formula & symmetry & case & functional & remark & result & measured \\
\hline
monoclinic ZrO2 & P21/c & Sr on Zr's site next to Ta on Zr's site & HSE06 & - & net spin moment (charge -1) 0 μB; net spin moment (charge -2) 1 μB & - \\
Sr$_{3}$SbP & No. 14 & - & r2SCAN+rVV10 shifted to the HSE06 gap & - & refractive index at 589 nm (along b) 3.69; refractive index at 589 nm (at 24° from c) 3.76; refractive index at 589 nm (at 15° from a) 4.12 & - \\
Pd$_{2}$B & No. 58 & - & r2SCAN & - & density 9.76 g/cm³; energy above competing phases -32 meV/atom; cohesive energy 5.07 eV/atom; states at Fermi level 0.26 per eV per atom & density = 9.93 g/cm³ (orthorhombic, theoretical density) \\
CaMn$_{x}$Ti$_{1-x}$O$_{3}$ (x = 0.5) & No. 62 & chemically disordered alloy & r2SCAN+U & - & mean sizes of spin moments in atomic spheres (Mn) 2.56 μB & - \\
Co$_{2}$Mn$_{0.25}$Nb$_{0.75}$Ga & No. 225 & chemically disordered alloy & r2SCAN & - & energy of formation -0.31 eV/atom & - \\
As2P & C2/m & electrons & HSE06+SOC & - & Seebeck coefficient at 300 K (doping 1e+18 per cm³) -453 μV/K; Seebeck coefficient at 300 K (doping 1e+19 per cm³) -275 μV/K; Seebeck coefficient at 300 K (doping 1e+20 per cm³) -133 μV/K; Seebeck coefficient at 300 K (doping 1e+21 per cm³) -39 μV/K & - \\
InCrSe$_{3}$ & No. 36 & - & r2SCAN+rVV10 & - & hole mass (along b) 0.29 m_e; hole mass (along c) 0.98 m_e; hole mass (along a) 1.2 m_e & - \\
Zr$_{2}$Al$_{3}$Si$_{2}$ & No. 12 & - & r2SCAN & - & mean Bader charge (Zr) 1.25 e; mean Bader charge (Al) 0.51 e; mean Bader charge (Si) -2.02 e & - \\
defect chalcopyrite CdGa$_{2}$Se$_{4}$ & - & - & r2SCAN+rVV10 & - & distance to the next valence band 0.00 eV & - \\
NaC$_{2}$O$_{3}$N$_{2}$H$_{3}$ & No. 11 & - & r2SCAN & - & hole mass (at 5° from c) 1.3 m_e; hole mass (along b) 2.3 m_e; hole mass (at 5° from the normal to the bc plane) 4.3 m_e & - \\
Cs$_{3}$(HSeO$_{4}$)(SeO$_{4}$) & No. 11 & - & r2SCAN & - & theoretical band gap 4.57 eV & - \\
MnVO$_{4}$ & No. 74 & - & r2SCAN+U & - & net moment 0.00 μB/atom & - \\
TlPtF$_{6}$ & No. 148 & - & r2SCAN & - & bulk over shear modulus 2.02; longitudinal sound speed 2.18 km/s; transverse sound speed 1.19 km/s; mean sound speed 1.33 km/s; Debye temperature 157 K; minimum lattice thermal conductivity 0.40 W/(m K) & - \\
SnZrO$_{3}$ & No. 38 & +1% biaxial strain parallel to (010) & r2SCAN & - & volume 14.7 Å³/atom & - \\
Y$_{3}$Al$_{5}$O$_{12}$ garnet & - & Ta$_{Al}$, Wyck. 16a, frac. coords. 0 0 0 & HSE06 & - & transition level above valence band (+2/+1) 4.56 eV; transition level below conduction band (+2/+1) 1.75 eV; transition level above valence band (+1/0) 5.55 eV; transition level below conduction band (+1/0) 0.76 eV; transition level above valence band (0/-1) 5.82 eV; transition level below conduction band (0/-1) 0.48 eV & - \\
(010)-oriented monoclinic WO$_{3}$ surface & No. 14 & - & r2SCAN & - & surface energy 0.62 J/m2 & - \\
LiPu(HF$_{2}$)$_{2}$F$_{2}$ & No. 14 & - & r2SCAN shifted to the HSE06 gap & - & refractive index at long wavelengths 1.47; electronic permittivity 2.15; refractive index at 589 nm 1.48; birefringence at long wavelengths 0.057; birefringence at 589 nm 0.058; Abbe number 81 & - \\
CuCrO4 & Cmcm & - & r2SCAN+U & - & bulk modulus 82 GPa & - \\
Ba4Cu6F19 & I23 & - & HSE06 & - & sizes of the largest moments within atomic spheres (Cu) 0.70 μB & - \\
(131)-oriented Ta$_{6}$O surface & No. 12 & - & r2SCAN & - & surface energy 2.56 J/m2 & - \\
Ti$_{3}$CoNi$_{2}$ & No. 123 & - & r2SCAN & - & quadrupole coupling size (Ni) 2.43 MHz; highest NQR line (Ni) 1.22 MHz & - \\
BaMnF$_{6}$ & No. 225 & - & r2SCAN+U & - & electron density of states mass 31 m_e; effective density of conduction states at 300 K 4.3e+21 per cm³; distance to the next conduction band of its spin 0.00 eV; hole mass 18 m_e; hole density of states mass 35 m_e; effective density of valence states at 300 K 5.1e+21 per cm³ & - \\
V$_{3}$Cr$_{5}$Ag$_{2}$ & No. 129 & - & r2SCAN & - & volume 13.8 Å³/atom & - \\
Rb3AgF7 & P4/mbm & - & r2SCAN & - & mean Bader basin volume (Rb) 25.5 Å³; mean Bader basin volume (Ag) 10.8 Å³; mean Bader basin volume (F) 15.8 Å³ & - \\
AlGe$_{2}$Bi & No. 122 & - & r2SCAN+rVV10 & - & bulk modulus 55 GPa & - \\
Ti$_{2}$NbN$_{3}$ & No. 71 & - & r2SCAN & - & elastic constant (C44) 146 GPa; elastic constant (C55) 254 GPa; elastic constant (C66) 151 GPa & - \\
crystalline HfTi/Al$_{2}$O$_{3}$, with 7 O/nm² at the interface & - & - & r2SCAN & a learned potential made the glass & work function of the parted electrode 3.885 eV; unrelaxed work of separation 2.476 J/m² & - \\
MgAu$_{2}$In$_{2}$ & No. 59 & - & r2SCAN & - & permittivity at 633 nm (ε1) -11; permittivity at 633 nm (ε2) 18 & - \\
NiFe2Te2 & Ibam & - & r2SCAN+rVV10 & - & plasma frequency 0.28 eV; rms Fermi velocity 1.11 ×10⁵ m/s; resistivity times mean free path 794 ×10⁻¹⁶ Ω m²; lowest plasma frequency 0.13 eV; highest plasma frequency 0.35 eV; resistivity times mean free path along best axis 520 ×10⁻¹⁶ Ω m² & - \\
BaSr$_{2}$(PO$_{4}$)$_{2}$ & No. 166 & - & r2SCAN & - & rms displacement along one axis at 0 K (Ba) 0.037 Å; rms displacement along one axis at 0 K (Sr) 0.042 Å; rms displacement along one axis at 0 K (P) 0.041 Å; rms displacement along one axis at 0 K (O) 0.060 Å & - \\
Ba$_{8}$Pt$_{3}$Ag & No. 166 & - & r2SCAN+rVV10 & - & shear modulus 6.3 GPa; Young's modulus 16.5 GPa; Poisson ratio 0.31; density 5.48 g/cm³; hydrostatic bulk modulus 13.0 GPa; universal anisotropy index 1.2 & - \\
Y$_{4}$Cu$_{2}$S & No. 12 & - & r2SCAN & - & electrons per atom (filled shells, Y 4d) 2.1; band centre from the Fermi level (filled shells, Y 4d) -1.85 eV; electrons per atom (filled shells, Cu 3d) 9.7; band centre from the Fermi level (filled shells, Cu 3d) -3.23 eV; electrons per atom (filled shells, S 3p) 4.6; band centre from the Fermi level (filled shells, S 3p) -5.09 eV & - \\